time-dependent r2SCAN predicts that B2 Ir1 Re1 (No. 44) has an energy loss at the strongest EEL peak by time-dependent density functional theory of 28.5 eV.